Simulation summary

| Compound | Symmetry | Case | Functional | Result | measured |
|---|---|---|---|---|---|
| Rb3USb3Se8 | R-3m, #166 | 121Sb Mössbauer spectrum | r²SCAN+rVV10 | Sb IS vs. InSb -8.27 mm/s | - |
| post-perovskite Fe2O3 | - | - | DFT (LDA) | net spin moment 1.41 Bohr magnetons per atom | Fe2O3 (γ (maghemite)): saturation moment per atom = 0.478 μB (0 K) |
| CeUPu2N4 | P2/m, #10 | - | DFT-r2SCAN | abs(m_spin) on Ce (SOC) 0.30 μB; abs(m_spin) on U (SOC) 0.59 μB; total spin moment (SOC included) 9.41 μB per formula unit | - |
| Co2Cu2Ni3 | Cm | - | DFT-PBEsol | volume per atom 10.6 Å3/atom | - |